DFT results

Task: estimate the DFT-PBEsol result for hexagonal AlMgCa (space group P-62m, No. 189).
Answer: mean atomic volume 25.0 Å^3/atom

Q: What does r²SCAN+rVV10 give for an orthorhombic GeBrF3(112) slab (space group Cmc2_1, No. 36)?
A: The surface formation energy is 0.12 J/m2.

Task: estimate the r²SCAN+rVV10 result for monoclinic C6H8CdI2N4 (space group C2/c, No. 15).
Answer: per-atom electron population of the occupied Cd(4d) states 10, occupied Cd 4d band centre relative to the VBM -7.46 eV, per-atom electron population of the occupied C(2p) states 2.9, occupied C 2p band centre relative to the VBM -5.07 eV, per-atom electron population of the occupied N(2p) states 3.4 and occupied N 2p band centre relative to the VBM -5.65 eV

Task: estimate the hybrid DFT (HSE06) result for a (110)-cut slab of AlPt2Mn (approx. thickness 12 Å, Ga instead of the outermost Al).
Answer: computed band-gap energy 0.00 eV

Task: estimate the r²SCAN+rVV10 result for Eu(H2SO4)2(HSO4)2 (space group P-1).
Answer: computed band-gap energy 1.28 eV

Q: What does r²SCAN+U give for monoclinic Co2Te3O8 (space group C2/c, No. 15)?
A: The mean atomic volume is 14.7 Å^3/atom.

Task: estimate the r²SCAN+rVV10 result for an Au(110)/Ba2In2O5(100) junction.
Answer: smallest cross-interface atomic separation 2.08 Å and interface dipole potential step ΔV -0.05 eV

Q: What does DFT (r2SCAN) give for triclinic NiAg2GeS4 (space group P1, No. 1)?
A: The per-atom electron population of the occupied Ge(4p) states is 2.2, the per-atom electron population of the occupied S(3p) states is 4.8 and the occupied S 3p band centre relative to the VBM is -3.65 eV.

Task: estimate the DFT (r2SCAN) result for orthorhombic ZrMgSb (space group Pnma, No. 62) (remark: the magnetic order is undecided).
Answer: maximum local magnetic moment 0.41 μB, magnetization 0.12 T, magnitude of the spin polarization at the Fermi level 15 % and FM stabilisation energy against the most favourable competing order 5 meV per magnetic atom

Task: estimate the HSE06 + SOC result for electrons in the conduction band of rhombohedral SiAsSe3 (space group R-3, No. 148).
Answer: 300 K Seebeck coefficient when doped to 1e+18 carriers per cubic centimeter -564 uV/K, 300 K Seebeck coefficient when doped to 1e+19 carriers per cubic centimeter -367 uV/K, 300 K Seebeck coefficient when doped to 1e+20 carriers per cubic centimeter -183 uV/K and 300 K Seebeck coefficient when doped to 1e+21 carriers per cubic centimeter -59 uV/K

Q: What does DFT (r2SCAN) give for coloradoite (mercury telluride) (-4.5% (001) biaxial strain)?
A: The density ρ is 7.932 g/cm^3, the mean distance to the closest neighbouring atom is 2.822 Å, the smallest first-neighbour distance of tellurium is 2.822 Å, the first-shell Te bond distance (max.) is 2.822 Å and the lattice strain Δd/d0 of the (001) planes is 6.095 %.
As measured, unstrained HgTe (zincblende, F-43m) has a density of 8.12 g/cm³ (calculated from unit cell).

Task: estimate the r²SCAN+rVV10 result for amorphous 78ZrO2–22Ta2O5 (mol%) (remark: a learned potential made the glass; this method failed its lab check; its conductivities tend to be low).
Answer: κAF(600 K) 1.05 W m⁻¹ K⁻¹

Q: What does SCAN+rVV10 give for tetragonal GaNiPt2 (space group P4/mmm, No. 123) (shear strain of +4.5% between the [001] and [100] directions)?
A: The DOS within ~0.2 eV of EF is 0.403 states/eV per atom, the ⟨vF⟩ is 3.663 10⁵ m/s, the spin polarization around the Fermi energy is -48.70 % and the largest atomic spin magnetic moment is 0.764 μB.

Q: What does r²SCAN+rVV10 shifted to the HSE06 gap give for monoclinic ErTb2Tl3Se6 (space group C2/m, No. 12) (remark: 4f levels left out)?
A: The computed absorption threshold measured from the band-gap energy is 1.16 eV, the direct-transition absorption onset at α = 10 × 10⁴ cm⁻¹ is 3.42 eV, the direct optical absorption coefficient α at λ = 589 nm is 0.00 per μm and the ideal solar conversion efficiency of a 0.5 micron thick PV cell without phonon-assisted absorption is 3.7 %.

Q: What does r²SCAN with HSE06 band edges give for the Ge(100)/NbS interface (remark: this method failed its lab check)?
A: The n-type Schottky barrier is 0.31 eV and the p-type Schottky barrier is 0.34 eV.

Q: What does r²SCAN+rVV10 give for Si2BAs (space group R3m)?
A: The enthalpy of formation is 0.08 eV per atom.

Q: What does r²SCAN+rVV10 give for C8H18Cl2N6O4Pt (space group P-1)?
A: The per-atom electron population of the occupied Pt(5d) states is 8.5, the occupied Pt 5d band centre relative to the VBM is -1.61 eV, the per-atom electron population of the occupied C(2p) states is 2.4, the occupied C 2p band centre relative to the VBM is -6.39 eV, the per-atom electron population of the occupied O(2p) states is 4.8 and the occupied O 2p band centre relative to the VBM is -4.15 eV.

Task: estimate the DFT (r2SCAN) result for tetragonal Zn2Pd4HfMg (space group P4/mmm, No. 123).
Answer: bandwidth of hyperbolic dispersion 0.00 eV and absorptive part ε2 of the interband dielectric function averaged from 800 to 2500 nm 23

Q: What does hybrid DFT (HSE06) give for trigonal Ba9Ge3N2 (space group P-3m1, No. 164)?
A: The computed band-gap energy is 0.00 eV.

Task: estimate the r²SCAN+rVV10 result for Ni(001) on ZrO2(111) (baddeleyite structure) (remark: this method failed a lab check: a work of adhesion's change between two substrates).
Answer: reversible work per unit area to separate the interface into two free surfaces 1.65 J/m2, work of adhesion (capped at twice the metal surface energy) 1.65 J/m2 and wetting angle 116 degrees
In experiments on Ni on ZrO2, the work of adhesion is 0.9 J/m² (liquid metal).

Task: estimate the DFT (r2SCAN) result for rhombohedral Sc8P3NSe4 (space group R-3m, No. 166).
Answer: density of electronic states at εF 0.39 per eV per atom

Q: What does DFT (r2SCAN) give for orthorhombic AlTaGe (space group F222, No. 22)?
A: The elastic modulus c11 is 322 GPa, the elastic modulus c12 is 44.8 GPa, the elastic modulus c13 is 105 GPa, the elastic modulus c22 is 332 GPa, the elastic modulus c23 is 34.9 GPa and the elastic modulus c33 is 413 GPa.

Q: What does r²SCAN+rVV10 with HSE06 band edges give for InN(11-20) on top of BP(111)A, lattice match 2?
A: The valence band offset of the film with respect to the substrate is -0.588 eV and the conduction band offset of the film with respect to the substrate is -1.85 eV.

Q: What does r²SCAN with HSE06 band edges give for a vacant Ge site in trigonal SrGeTeO6 (space group P312, No. 149)?
A: The no-phonon line energy for hole trapping by the defect in charge state -1 is 2.77 eV, the reorganisation energy λ for hole capture by a centre of charge -1 is 1.66 eV, the PL peak position for radiative hole capture by the -1 charge state is 1.11 eV and the spectral width of the emission at T = 300 K (h⁺ capture, initial q = -1) is 0.72 eV.

Q: What does r²SCAN+rVV10 give for orthorhombic C4H11ClSi (space group Pna2_1, No. 33)?
A: The valence-band separation Ev1 − Ev2 is 0.00 eV.

Task: estimate the r²SCAN+U result for a statistically disordered mixed crystal of Zn0.5Ni0.5Cr2O4 (space group Fd-3m, No. 227).
Answer: mean nearest-neighbour Zn–O distance 1.97 Å and mean nearest-neighbour Ni–O distance 1.97 Å

Task: estimate the DFT (r2SCAN) result for tetragonal Al4Au3PdBa2 (space group P-4m2, No. 115).
Answer: mean atoms-in-molecules (AIM) charge on Ba 1.26 e, mean atoms-in-molecules (AIM) charge on Pd -1.42 e, mean atoms-in-molecules (AIM) charge on Au -2.23 e and mean atoms-in-molecules (AIM) charge on Al 1.39 e

Q: What does DFT (r2SCAN) give for rhombohedral Ti5CN4 (space group R-3m, No. 166)?
A: The enthalpy of formation is -1.76 eV per atom.

Task: estimate the DFT (r2SCAN) result for Hf3Tl2B4 (space group P-6m2).
Answer: bulk modulus 144 GPa

Q: What does r²SCAN+U give for monoclinic FeZnCuLaO6 (space group Pc, No. 7)?
A: The electron mass 18° off the [101] direction is 0.97 mₑ, the effective electron mass in the b direction is 1.5 mₑ and the electron mass 18° off the [10−1] direction is 2.2 mₑ.

Q: What does DFT (r2SCAN) give for orthorhombic BaZnOS (barium zinc oxysulfide) (space group Cmcm, No. 63)?
A: The valence-band separation Ev1 − Ev2 is 0.27 eV.

Q: What does BEEF-vdW give for rhombohedral Hg3AgMg2 (space group R-3m, No. 166)?
A: The computed band-gap energy is 0.00 eV.